DFT results

| Compound | Symmetry | Case | Method | Remark | Result |
|---|---|---|---|---|---|
| K2Ba(O2)2 | I4/mmm | - | r2SCAN | - | optical dielectric constant calculated with r2SCAN 3.66 |
| Co2Pt8ZnCd | I4/mmm | at 10 GPa | rev-vdW-DF2 | - | DOS within ~0.4 eV of EF 0.839 states/eV per atom; degree of spin polarisation around EF -24.52 %; maximum site-projected spin moment 1.899 Bohr magnetons |
| Ni3PdGa3Al | R3 | - | r2SCAN | - | imaginary dielectric function ε2 (interband only) at 0.5 eV 37; imaginary dielectric function ε2 (interband only) at 0.75 eV 53; imaginary dielectric function ε2 (interband only) at 1 eV 34; imaginary dielectric function ε2 (interband only) at 1.25 eV 30; imaginary dielectric function ε2 (interband only) at 1.5 eV 27; imaginary dielectric function ε2 (interband only) at 2 eV 21 |
| SnBr2 | P6_3/m | - | r2SCAN+rVV10 shifted to the HSE06 gap | - | energy at which direct absorption first reaches 1 per micrometre 3.34 eV; calculated absorption onset relative to the band gap 0.15 eV; energy at which direct absorption first reaches 10 per micrometre 3.83 eV; direct absorption coefficient at 589 nm 0.00 per μm; theoretical maximum power conversion efficiency of a 0.5 μm thick solar cell from direct absorption 2.0 % |
| WMoAl10 | P312 | - | PBEsol | without LO-TO splitting | maximum zone-center phonon frequency (no LO-TO splitting) 410 cm⁻¹ |
| Ti3InN | Pm-3m | - | r2SCAN | - | volume scaling exponent of the magnetic moment 4.19; K 153 GPa |
| BaSbO3 | C2/m | - | r2SCAN | - | mean atomic volume 15.2 Å³ per atom |
| Ba2In5Ge3 | P-4m2 | - | r2SCAN | - | D(EF) 0.32 per eV per atom |